Calculated properties

According to r2SCAN meta-GGA, Sr2Mg2Ga (space group C2/c, monoclinic) has an elastic shear modulus of 16.3 GPa, a Young's modulus E of 40.8 GPa, a Poisson ratio of 0.25, a density of 3.15 g/cm³, a bulk modulus of 27.6 GPa and an A_U of 0.70.
According to r2SCAN meta-GGA, Cu3Si (space group Pmmn, orthorhombic) has an elastic shear modulus of 66 GPa.